At the MS0 level, CdBe2SeS2 (Cc, No. 9) (remark: doubtful: it includes the strain energy of another functional's geometry) shows a ΔE_mix vs. Cc CdBe2S3 and Cc CdBe2Se3 of 18.93 meV atom⁻¹.